{"formula": "spinel manganese thiochromite", "sg": "Fd-3m", "case": "(311) surface", "xc": "r²SCAN", "surface ionization potential [eV]": 5.48}
{"formula": "magnesium scandium sulfide", "sg": "Pnma", "xc": "r²SCAN", "energy above the convex hull [meV/atom]": 65, "E_coh [eV/atom]": 5.08, "ρ [g cm⁻³]": 2.70}
{"formula": "Ba-Bi compound Ba4Bi3", "sg": "I-43d", "case": "(211) surface, top layer a half-occupied layer of Ba, then Ba and Bi", "xc": "r²SCAN+rVV10", "avg. surface energy γs [J m-2]": 0.62, "directionally averaged mean tensile surface stress f [N/m]": 0.3}
{"formula": "Mg2ZrN2", "sg": "P-3m1", "case": "-1% uniaxial strain along [0001]", "xc": "GGA-PBEsol", "lowest zone-centre optic mode frequency (negative when imaginary) [cm-1]": 175.5}